1. Bi₄Eu₃S₉ in Pnma: r2SCAN+rVV10 number of electrons in occupied 5d states per Eu atom 1.3, number of electrons in occupied 4f states per Eu atom 6.8, occupied Eu 4f band centre relative to E_F -0.14 eV, number of electrons in occupied 6s states per Bi atom 1.9, occupied Bi 6s band centre relative to E_F -11.61 eV, number of electrons in occupied 6p states per Bi atom 2.3
2. C₁₂H₆N₂O₂S₂ in P2₁/c: r2SCAN+rVV10 number of electrons in occupied 2p states per C atom 2.5, band center ε_2p − E_VBM of occupied C states -5.65 eV, number of electrons in occupied 1s states per H atom 0.6, band center ε_1s − E_VBM of occupied H states -7.54 eV, number of electrons in occupied 2p states per O atom 4.6, band center ε_2p − E_VBM of occupied O states -4.41 eV
3. ThCr2Si2-type As₂BaPd₂: r2SCAN number of electrons in occupied 4p states per As atom 3.8, occupied As 4p band centre relative to E_F -3.46 eV
4. FrMnF₄·2H₂O in C2/c: r2SCAN+U number of electrons in occupied 3d states per Mn atom 4.8, band center ε_3d − E_VBM of occupied Mn states -3.40 eV, number of electrons in occupied 2p states per O atom 5.1, band center ε_2p − E_VBM of occupied O states -4.07 eV, number of electrons in occupied 1s states per H atom 0.3, band center ε_1s − E_VBM of occupied H states -7.35 eV
5. Fe₂O₁₂Se₄Zn in Pc: r2SCAN+U number of electrons in occupied 3d states per Zn atom 9.9, band center ε_3d − E_VBM of occupied Zn states -4.62 eV, number of electrons in occupied 3d states per Fe atom 5.6, band center ε_3d − E_VBM of occupied Fe states -5.83 eV, number of electrons in occupied 4p states per Se atom 2.1, band center ε_4p − E_VBM of occupied Se states -4.89 eV
6. GaTiV3Se8 in R3m: r2SCAN number of electrons in occupied 4s states per Ga atom 1.1, band center ε_4s − E_VBM of occupied Ga states -7.61 eV, number of electrons in occupied 4p states per Ga atom 1.7, number of electrons in occupied 3d states per Ti atom 2.7, band center ε_3d − E_VBM of occupied Ti states -2.37 eV, number of electrons in occupied 3d states per V atom 3.7
7. Ni₅S₂Sn in I4/mmm: r2SCAN+rVV10 number of electrons in occupied 3d states per Ni atom 8.8, occupied Ni 3d band centre relative to E_F -2.23 eV, number of electrons in occupied 5s states per Sn atom 1.4, occupied Sn 5s band centre relative to E_F -9.04 eV, number of electrons in occupied 5p states per Sn atom 3.0, occupied Sn 5p band centre relative to E_F -4.87 eV
8. Ho₄In₂₀Ni₁₁ in C2/m: r2SCAN number of electrons in occupied 5p states per In atom 2.2, occupied In 5p band centre relative to E_F -3.41 eV
9. Ag₂GeHgSTe₃ in Cm: r2SCAN+rVV10 number of electrons in occupied 4d states per Ag atom 9.8, band center ε_4d − E_VBM of occupied Ag states -3.94 eV, number of electrons in occupied 5d states per Hg atom 10, band center ε_5d − E_VBM of occupied Hg states -7.15 eV, number of electrons in occupied 4s states per Ge atom 1.4, band center ε_4s − E_VBM of occupied Ge states -9.81 eV
10. Nb6Mo5Co in Immm: r2SCAN number of electrons in occupied 4d states per Nb atom 4.2, occupied Nb 4d band centre relative to E_F -2.27 eV, number of electrons in occupied 4d states per Mo atom 5.3, occupied Mo 4d band centre relative to E_F -2.12 eV, number of electrons in occupied 3d states per Co atom 7.7, occupied Co 3d band centre relative to E_F -2.36 eV
11. Cu₂Ga₉Sr₃ in Immm: r2SCAN number of electrons in occupied 3d states per Cu atom 9.7, occupied Cu 3d band centre relative to E_F -3.18 eV, number of electrons in occupied 4s states per Ga atom 1.2, occupied Ga 4s band centre relative to E_F -6.48 eV, number of electrons in occupied 4p states per Ga atom 2.4, occupied Ga 4p band centre relative to E_F -3.00 eV
12. CLa₃Sb in P6₃/mmc: r2SCAN+rVV10 number of electrons in occupied 5d states per La atom 2.1, number of electrons in occupied 4f states per La atom 0.2, occupied La 4f band centre relative to E_F -1.75 eV, number of electrons in occupied 2p states per C atom 3.0, occupied C 2p band centre relative to E_F -2.17 eV, number of electrons in occupied 5s states per Sb atom 1.5
13. InPt₆V in P4/mmm: r2SCAN number of electrons in occupied 5p states per In atom 2.1, occupied In 5p band centre relative to E_F -4.84 eV
14. BaGa₄Pd₂Rh in R3̄m: r2SCAN number of electrons in occupied 4s states per Ga atom 1.2, occupied Ga 4s band centre relative to E_F -6.54 eV, number of electrons in occupied 4p states per Ga atom 2.2, occupied Ga 4p band centre relative to E_F -3.31 eV
15. Li2PbTeO6 in Pnn2: r2SCAN number of electrons in occupied 5p states per Te atom 1.2, band center ε_5p − E_VBM of occupied Te states -4.94 eV, number of electrons in occupied 2p states per O atom 5.0, band center ε_2p − E_VBM of occupied O states -2.10 eV
16. FeMn₂O₅ in Cmcm: r2SCAN+U number of electrons in occupied 3d states per Mn atom 4.8, occupied Mn 3d band centre relative to E_F -4.90 eV, number of electrons in occupied 3d states per Fe atom 5.7, occupied Fe 3d band centre relative to E_F -6.88 eV, number of electrons in occupied 2p states per O atom 5.0, occupied O 2p band centre relative to E_F -4.48 eV
17. Na3RhF6 in P21/c: r2SCAN number of electrons in occupied 4d states per Rh atom 7.1, band center ε_4d − E_VBM of occupied Rh states -1.82 eV, number of electrons in occupied 2p states per F atom 5.7, band center ε_2p − E_VBM of occupied F states -4.12 eV
18. Br₉Nb₂Rb₃ in P6₃/mmc: r2SCAN+rVV10 number of electrons in occupied 4p states per Rb atom 6.0, band center ε_4p − E_VBM of occupied Rb states -11.21 eV, number of electrons in occupied 4d states per Nb atom 3.9, number of electrons in occupied 4p states per Br atom 5.4, band center ε_4p − E_VBM of occupied Br states -3.43 eV
19. C₁₄H₆BiClN₂O₄ in P1̄: r2SCAN+rVV10 number of electrons in occupied 6s states per Bi atom 1.9, band center ε_6s − E_VBM of occupied Bi states -8.35 eV, number of electrons in occupied 6p states per Bi atom 1.4, band center ε_6p − E_VBM of occupied Bi states -3.73 eV, number of electrons in occupied 2p states per C atom 2.6, band center ε_2p − E_VBM of occupied C states -5.20 eV
20. FeRhSnTi in F4̄3m: r2SCAN number of electrons in occupied 3d states per Ti atom 2.8, occupied Ti 3d band centre relative to E_F -2.19 eV, number of electrons in occupied 3d states per Fe atom 6.9, occupied Fe 3d band centre relative to E_F -1.90 eV, number of electrons in occupied 4d states per Rh atom 8.4, occupied Rh 4d band centre relative to E_F -3.15 eV
21. In₂La₆Ru in P6̄2m: r2SCAN number of electrons in occupied 5d states per La atom 2.2, occupied La 5d band centre relative to E_F -1.35 eV, number of electrons in occupied 4f states per La atom 0.1, occupied La 4f band centre relative to E_F -1.15 eV, number of electrons in occupied 4d states per Ru atom 7.4, occupied Ru 4d band centre relative to E_F -2.07 eV
22. CuInPr in P6̄2m: r2SCAN number of electrons in occupied 5d states per Pr atom 2.3, occupied Pr 5d band centre relative to E_F -1.95 eV, number of electrons in occupied 3d states per Cu atom 9.7, occupied Cu 3d band centre relative to E_F -3.14 eV, number of electrons in occupied 5s states per In atom 1.2, occupied In 5s band centre relative to E_F -5.65 eV
23. O₁₂Se₃Yb₂ in P2₁/c: r2SCAN number of electrons in occupied 5d states per Yb atom 1.1, band center ε_5d − E_VBM of occupied Yb states -3.37 eV, number of electrons in occupied 4f states per Yb atom 13, band center ε_4f − E_VBM of occupied Yb states -1.23 eV, number of electrons in occupied 4p states per Se atom 1.4, band center ε_4p − E_VBM of occupied Se states -5.67 eV
24. CsAsTeO6 in P312: r2SCAN number of electrons in occupied 5s states per Te atom 0.8, band center ε_5s − E_VBM of occupied Te states -9.24 eV, number of electrons in occupied 5p states per Te atom 1.3, band center ε_5p − E_VBM of occupied Te states -4.78 eV, number of electrons in occupied 2p states per O atom 5.0, band center ε_2p − E_VBM of occupied O states -1.94 eV
25. InSbTe2 in R3m: r2SCAN+rVV10 number of electrons in occupied 5s states per Te atom 1.8, occupied Te 5s band centre relative to E_F -11.59 eV, number of electrons in occupied 5p states per Te atom 4.3, occupied Te 5p band centre relative to E_F -3.17 eV
26. GaRhRuSi in F4̄3m: r2SCAN number of electrons in occupied 4p states per Ga atom 2.1, occupied Ga 4p band centre relative to E_F -5.47 eV, number of electrons in occupied 3p states per Si atom 2.5, occupied Si 3p band centre relative to E_F -5.60 eV
27. SnMoF6 in C2/m: r2SCAN+U number of electrons in occupied 5s states per Sn atom 1.9, band center ε_5s − E_VBM of occupied Sn states -3.42 eV, number of electrons in occupied 5p states per Sn atom 0.6, band center ε_5p − E_VBM of occupied Sn states -5.51 eV, number of electrons in occupied 4d states per Mo atom 3.4, band center ε_4d − E_VBM of occupied Mo states -4.07 eV
28. Ag2Au2Ge in C2/m: r2SCAN number of electrons in occupied 4p states per Ge atom 3.0, occupied Ge 4p band centre relative to E_F -3.90 eV
29. In₃Mg₃Sn in P6₃/m: r2SCAN number of electrons in occupied 5p states per Sn atom 2.6, occupied Sn 5p band centre relative to E_F -3.28 eV
30. As₂Bi₃Sc₆Te in C2/m: r2SCAN number of electrons in occupied 5p states per Te atom 4.7, occupied Te 5p band centre relative to E_F -4.32 eV
31. NaC₃H₂O₃N₃·H₂O in P1̄: r2SCAN+rVV10 number of electrons in occupied 2p states per C atom 1.8, band center ε_2p − E_VBM of occupied C states -6.25 eV, number of electrons in occupied 2p states per O atom 4.8, band center ε_2p − E_VBM of occupied O states -2.55 eV, number of electrons in occupied 2p states per N atom 3.9, band center ε_2p − E_VBM of occupied N states -4.69 eV
32. AgCu₃Sr₄ in Pmm2: r2SCAN number of electrons in occupied 3d states per Cu atom 9.9, occupied Cu 3d band centre relative to E_F -2.84 eV, number of electrons in occupied 4d states per Ag atom 9.9, occupied Ag 4d band centre relative to E_F -5.22 eV